Compound & Space group & System & Theory & Result \\
\hline
ThCoSn & Pnma & - & PBEsol & mass density 11.00 g/cm^3; DOS(E$_F$) 1.02 per eV per atom \\
tetragonal CuCs₂HCl₆ & I4/mmm, tetragonal & - & r2SCAN+rVV10 & ΔH$_f$ -1.39 eV atom⁻¹ \\
hexagonal AuAgSn$_2$ & P$\bar{6}$m2 & - & PET-OMat-S (machine-learned potential) & incompressibility 62 GPa \\
orthorhombic Li$_2$TiCl$_4$ & Imma & - & a test of r2SCAN+U+rVV10's magnetic order (no splitting calculated) & average altermagnetic splitting ⟨ΔE⟩ from HSE06 0.000 eV \\
trigonal NbVCN & P3m1 & - & PBEsol & mass density 7.153 g/cm^3; mean nearest-neighbour (NN) spacing 2.126 Å; a 2.884 Å; lattice parameter c 5.474 Å; ⟨d⟩ from the V site to its 6 NNs 2.103 Å \\
cubic perovskite SrTaO$_3$ & Pm$\bar{3}$m & - & r2SCAN & ΔH$_f$ -3.12 eV atom⁻¹ \\
monoclinic CsKGe$_2$Br$_6$ & Pm & - & PET-OMAD-S (machine-learned potential) & frequency of the lowest Γ-point optical mode (negative values denote imaginary frequencies) 12.65 1/cm \\
tetragonal Pb$_2$PuO$_4$ & P4/nmm & - & r2SCAN+rVV10 & maximum atomic magnetic moment μ$_{max}$ 3.64 μ_B; magnetization 0.00 T; energy of the lowest non-ferromagnetic order relative to the ferromagnetic state -12 meV per magnetic atom \\
orthorhombic SrSi & Cmcm & - & PBE & D(E) averaged from about 0.2 eV below to about 0.2 eV above E$_F$ 0.375 states/eV per atom \\
rhombohedral YNb$_3$S$_6$ & R32 & - & r2SCAN & ΔH$_f$ -1.62 eV atom⁻¹ \\
NaScRhH6 & F-43m & - & r2SCAN & ΔH$_f$ -0.43 eV atom⁻¹ \\
AlB2-type VB2 & P6/mmm & +1.5% uniaxial strain along [11-20], other dimensions held & r2SCAN & D(E) averaged from about 0.2 eV below to about 0.2 eV above E$_F$ 0.386 states/eV per atom; mean Fermi speed 5.040 10⁵ m/s; direction-averaged Drude plasma frequency 6.106 eV; ρ$_{0λ}$ averaged over transport directions 7.262 10⁻¹⁶ Ω m²; energy relative to the unstrained structure 3.765 meV atom⁻¹; axial stress under uniaxial loading (tensile positive) 10.22 GPa \\